Simulation summary

1. NbWSeS3 (Pm): r2SCAN+rVV10 magnetic moment 0.00 μB/formula unit
2. Mn2Pd9Ga (P4/mmm): r²SCAN magnetic moment 9.82 μB/formula unit
3. Ta2NbOs (Fm-3m): r²SCAN magnetic moment 0.00 μB/formula unit
4. Mo2TiCrN4 (P2/m): r²SCAN magnetic moment 0.00 μB/formula unit
5. CoSbTe (P2_13): r²SCAN magnetic moment 0.00 μB/formula unit
6. Li2SiSe3 (Cmc2_1): GGA-PBE magnetic moment 0.00 μB/formula unit
7. ReWS2Se2 (P-6m2): vdW-DF magnetic moment 0.00 μB/formula unit
8. NiBeSi (F-43m): r²SCAN magnetic moment 0.00 μB/formula unit
9. NiCoSn2O6 (R-3): r2SCAN+U magnetic moment 1.0 μB/formula unit
10. MnIr (Pmma): r²SCAN magnetic moment 0.00 μB/formula unit
11. Hf3O4NCl (P-3m1): GGA-PBE magnetic moment 0.00 μB/formula unit
12. La4PtCu3 (Pm): r²SCAN magnetic moment 0.00 μB/formula unit